{"compound": "EuGd2S4", "space_group": "No. 122", "method": "GGA-PBE", "magnetic moment [μB/formula unit]": 7.0}
{"compound": "BaRu2O5", "space_group": "No. 156", "method": "r²SCAN", "remark": "the magnetic order is undecided", "net magnetic moment [μB/formula unit]": 0.50}
{"compound": "LiNi2Al", "space_group": "No. 225", "method": "r²SCAN", "total magnetic moment per formula unit [μB]": 0.3}
{"compound": "Cd2P2O7", "space_group": "C2/m", "method": "r²SCAN+D4", "total magnetic moment [μB/formula unit]": 0.00}